Within r2SCAN with HSE06 band edges, germanium-site aluminum in melilite-type MgBa<sub>2</sub>Ge<sub>2</sub>O<sub>7</sub> is found to have a trap depth E<sub>c</sub> − E<sub>t</sub> (+/0) of 4.80 eV, a trap level E<sub>t</sub> − E<sub>v</sub> (0/-) of 1.54 eV and a trap depth E<sub>c</sub> − E<sub>t</sub> (0/-) of 3.98 eV. In on Cd's site in Ag2CdSiSe4 (I-42m) was studied in HSE06, where its trap depth E<sub>c</sub> − E<sub>t</sub> (+/0) equals 0.02 eV. Mg on Ga's site in GaVO4 (C2/m) was studied in r2SCAN with HSE06 band edges (remark: further charges may be stable), where its trap depth E<sub>c</sub> − E<sub>t</sub> (+/-) equals 3.09 eV. Rubidium-site calcium in orthorhombic RbOH·H<sub>2</sub>O (Cmc2<sub>1</sub>, No. 36) was studied in r2SCAN with HSE06 band edges, where its trap depth E<sub>c</sub> − E<sub>t</sub> (+/0) equals 0.15 eV. Within HSE06, a vacancy on the barium sublattice in hexagonal BABF (P-62c, No. 190) (remark: further charges may be stable) is found to have a trap depth E<sub>c</sub> − E<sub>t</sub> (2+/+) of 7.83 eV, a trap level E<sub>t</sub> − E<sub>v</sub> (+/2-) of 1.32 eV and a trap depth E<sub>c</sub> − E<sub>t</sub> (+/2-) of 6.98 eV. Within r2SCAN with HSE06 band edges, Li on Hf's site in HfO2 (Pca21) is found to have a trap depth E<sub>c</sub> − E<sub>t</sub> (+/0) of 5.28 eV, a trap level E<sub>t</sub> − E<sub>v</sub> (0/-) of 0.98 eV, a trap depth E<sub>c</sub> − E<sub>t</sub> (0/-) of 5.11 eV, a trap level E<sub>t</sub> − E<sub>v</sub> (-/3-) of 1.56 eV and a trap depth E<sub>c</sub> − E<sub>t</sub> (-/3-) of 4.52 eV.